Calculated properties

We ran HSE06+SOC on the Si$_{1-x}$Sn$_x$ (x = 0.09375)/Si$_{1-x}$Ge$_x$ (x = 0.25) interface, strained to Si (001) and found that its conduction band offset (Si$_{0.75}$Ge$_{0.25}$ relative to Si$_{0.90625}$Sn$_{0.09375}$) is 0.108 eV, its calculated E$_g$(Si$_{0.90625}$Sn$_{0.09375}$) is 0.693 eV and its calculated E$_g$(Si$_{0.75}$Ge$_{0.25}$) is 0.935 eV. We ran HSE06+SOC on Al0.4375Ga0.5625As/Al0.75Ga0.25As on GaAs(001) and found that its conduction band offset (Al$_{0.75}$Ga$_{0.25}$As relative to Al$_{0.4375}$Ga$_{0.5625}$As) is -0.137 eV, its valence band offset (Al$_{0.4375}$Ga$_{0.5625}$As relative to Al$_{0.75}$Ga$_{0.25}$As) is 0.183 eV, its calculated E$_g$(Al$_{0.4375}$Ga$_{0.5625}$As) is 1.92 eV and its calculated E$_g$(Al$_{0.75}$Ga$_{0.25}$As) is 1.96 eV.